Computed values

Calculations on Ca2V(HPO4)2(PO4)·H2O in #15 with r2SCAN+U yield an electrons per atom (filled shells, O 2p) of 5.1 and a band centre from the valence band top (filled shells, O 2p) of -4.44 eV. With DFT-r2SCAN, we obtain for NaErWMoO8 in #82 an electrons per atom (filled shells, Er 5d) of 1.1, a band centre from the valence band top (filled shells, Er 5d) of -3.15 eV, an electrons per atom (filled shells, W 5d) of 3.1, a band centre from the valence band top (filled shells, W 5d) of -3.83 eV, an electrons per atom (filled shells, Mo 4d) of 3.4 and a band centre from the valence band top (filled shells, Mo 4d) of -3.96 eV. Calculations on EuCd11 in I41/amd with DFT-r2SCAN yield an electrons per atom (filled shells, Eu 5d) of 2.3, a band centre from the Fermi level (filled shells, Eu 5d) of -2.16 eV, an electrons per atom (filled shells, Eu 4f) of 6.9, a band centre from the Fermi level (filled shells, Eu 4f) of -0.49 eV, an electrons per atom (filled shells, Cd 4d) of 10 and a band centre from the Fermi level (filled shells, Cd 4d) of -9.49 eV. Calculations on Tl2Se2O5 in #1 with DFT-r2SCAN yield an electrons per atom (filled shells, Tl 6s) of 1.9, a band centre from the valence band top (filled shells, Tl 6s) of -2.67 eV, an electrons per atom (filled shells, Tl 6p) of 0.6, a band centre from the valence band top (filled shells, Tl 6p) of -2.56 eV, an electrons per atom (filled shells, Se 4p) of 2.2 and a band centre from the valence band top (filled shells, Se 4p) of -4.80 eV. Calculations on FrCuScF6 in Imma with DFT-r2SCAN yield an electrons per atom (filled shells, Cu 3d) of 9.1, a band centre from the valence band top (filled shells, Cu 3d) of -2.16 eV, an electrons per atom (filled shells, Sc 3d) of 1.0, a band centre from the valence band top (filled shells, Sc 3d) of -5.01 eV, an electrons per atom (filled shells, F 2p) of 5.7 and a band centre from the valence band top (filled shells, F 2p) of -4.31 eV. Calculations on C12H8ClNO5S in P-1 with r2SCAN+rVV10 yield an electrons per atom (filled shells, N 2p) of 1.8, a band centre from the valence band top (filled shells, N 2p) of -7.71 eV, an electrons per atom (filled shells, S 3p) of 1.5, a band centre from the valence band top (filled shells, S 3p) of -7.47 eV, an electrons per atom (filled shells, Cl 3p) of 5.1 and a band centre from the valence band top (filled shells, Cl 3p) of -2.71 eV. Calculations on AgNiCo4S8 in F-43m with DFT-r2SCAN yield an electrons per atom (filled shells, S 3p) of 4.5 and a band centre from the Fermi level (filled shells, S 3p) of -4.08 eV. With DFT-r2SCAN, we obtain for the Ti-Zn-In compound Ti5Zn6In in #71 an electrons per atom (filled shells, In 5p) of 3.1 and a band centre from the Fermi level (filled shells, In 5p) of -3.63 eV. With DFT-r2SCAN, we obtain for potassium lutetium double phosphate (K3Lu(PO4)2) in #147 an electrons per atom (filled shells, P 3p) of 1.1, a band centre from the valence band top (filled shells, P 3p) of -4.66 eV, an electrons per atom (filled shells, O 2p) of 5.1 and a band centre from the valence band top (filled shells, O 2p) of -2.35 eV. With DFT-r2SCAN, we obtain for the lanthanum cobalt nickel carbide La2CoNiC in #123 an electrons per atom (filled shells, Ni 3d) of 8.9, a band centre from the Fermi level (filled shells, Ni 3d) of -1.30 eV, an electrons per atom (filled shells, C 2p) of 3.3 and a band centre from the Fermi level (filled shells, C 2p) of -3.03 eV. With DFT-r2SCAN, we obtain for VNiSb2 in Pnma an electrons per atom (filled shells, V 3d) of 4.0, a band centre from the Fermi level (filled shells, V 3d) of -1.59 eV, an electrons per atom (filled shells, Ni 3d) of 9.0, a band centre from the Fermi level (filled shells, Ni 3d) of -2.14 eV, an electrons per atom (filled shells, Sb 5s) of 1.7 and a band centre from the Fermi level (filled shells, Sb 5s) of -9.94 eV. Calculations on La4AsP2N in #63 with r2SCAN+rVV10 yield an electrons per atom (filled shells, La 5d) of 1.8, a band centre from the valence band top (filled shells, La 5d) of -2.43 eV, an electrons per atom (filled shells, La 4f) of 0.2, a band centre from the valence band top (filled shells, La 4f) of -1.34 eV, an electrons per atom (filled shells, As 4s) of 1.6 and a band centre from the valence band top (filled shells, As 4s) of -9.35 eV. With DFT-r2SCAN, we obtain for the Y-Ru-Ga compound Y3Ru4Ga4 in #217 an electrons per atom (filled shells, Ga 4p) of 2.2 and a band centre from the Fermi level (filled shells, Ga 4p) of -2.68 eV. Calculations on Sr3Sb4S9 in #33 with r2SCAN+rVV10 yield an electrons per atom (filled shells, Sb 5s) of 1.8, a band centre from the valence band top (filled shells, Sb 5s) of -8.26 eV, an electrons per atom (filled shells, Sb 5p) of 2.4, an electrons per atom (filled shells, S 3p) of 4.9 and a band centre from the valence band top (filled shells, S 3p) of -2.38 eV. With r2SCAN+rVV10, we obtain for CsScGeBr6 in P312 an electrons per atom (filled shells, Br 4p) of 5.4 and a band centre from the valence band top (filled shells, Br 4p) of -2.03 eV. With DFT-r2SCAN, we obtain for BaZnSi3O8 in #2 an electrons per atom (filled shells, O 2p) of 5.2 and a band centre from the valence band top (filled shells, O 2p) of -2.83 eV. Calculations on the Fe-Ni-Pd compound Fe6Ni5Pd in #65 with DFT-r2SCAN yield an electrons per atom (filled shells, Fe 3d) of 6.7, a band centre from the Fermi level (filled shells, Fe 3d) of -2.99 eV, an electrons per atom (filled shells, Ni 3d) of 8.8, a band centre from the Fermi level (filled shells, Ni 3d) of -2.29 eV, an electrons per atom (filled shells, Pd 4d) of 9.3 and a band centre from the Fermi level (filled shells, Pd 4d) of -3.90 eV. Calculations on the Ta-Mn-Co compound Ta4Mn3Co in #47 with DFT-r2SCAN yield an electrons per atom (filled shells, Ta 5d) of 4.0, a band centre from the Fermi level (filled shells, Ta 5d) of -2.86 eV, an electrons per atom (filled shells, Mn 3d) of 6.0, a band centre from the Fermi level (filled shells, Mn 3d) of -1.96 eV, an electrons per atom (filled shells, Co 3d) of 7.7 and a band centre from the Fermi level (filled shells, Co 3d) of -2.87 eV. With DFT-r2SCAN, we obtain for the Nb-In-Sn compound Nb6InSn in #200 an electrons per atom (filled shells, Sn 5s) of 1.2, a band centre from the Fermi level (filled shells, Sn 5s) of -8.34 eV, an electrons per atom (filled shells, Sn 5p) of 2.8 and a band centre from the Fermi level (filled shells, Sn 5p) of -3.21 eV. Calculations on BaCoTeO6 in #5 with r2SCAN+U yield an electrons per atom (filled shells, Te 5p) of 1.2, a band centre from the valence band top (filled shells, Te 5p) of -5.03 eV, an electrons per atom (filled shells, O 2p) of 5.0 and a band centre from the valence band top (filled shells, O 2p) of -2.34 eV. Calculations on the Ba-Pd-Au-Ga compound Ba2Pd3AuGa4 in #115 with DFT-r2SCAN yield an electrons per atom (filled shells, Ba 5p) of 5.9, a band centre from the Fermi level (filled shells, Ba 5p) of -13.43 eV, an electrons per atom (filled shells, Pd 4d) of 9.4, a band centre from the Fermi level (filled shells, Pd 4d) of -3.14 eV, an electrons per atom (filled shells, Au 5d) of 9.6 and a band centre from the Fermi level (filled shells, Au 5d) of -5.05 eV. Calculations on the gadolinium bismuth oxide GdBi4O8 in #8 with DFT-r2SCAN yield an electrons per atom (filled shells, Gd 5d) of 1.1, a band centre from the Fermi level (filled shells, Gd 5d) of -3.52 eV, an electrons per atom (filled shells, Gd 4f) of 7.1, a band centre from the Fermi level (filled shells, Gd 4f) of -3.46 eV, an electrons per atom (filled shells, Bi 6s) of 1.7 and a band centre from the Fermi level (filled shells, Bi 6s) of -9.05 eV. With DFT-r2SCAN, we obtain for the La-Ni-Rh compound La8Ni2Rh in #12 an electrons per atom (filled shells, La 5d) of 2.2, a band centre from the Fermi level (filled shells, La 5d) of -1.36 eV, an electrons per atom (filled shells, La 4f) of 0.1, a band centre from the Fermi level (filled shells, La 4f) of -1.40 eV, an electrons per atom (filled shells, Rh 4d) of 8.3 and a band centre from the Fermi level (filled shells, Rh 4d) of -2.94 eV. Calculations on the Ti-Rh-Ir compound Ti2RhIr in #225 with DFT-r2SCAN yield an electrons per atom (filled shells, Ti 3d) of 2.8, a band centre from the Fermi level (filled shells, Ti 3d) of -3.07 eV, an electrons per atom (filled shells, Rh 4d) of 8.3, a band centre from the Fermi level (filled shells, Rh 4d) of -3.54 eV, an electrons per atom (filled shells, Ir 5d) of 8.0 and a band centre from the Fermi level (filled shells, Ir 5d) of -4.05 eV.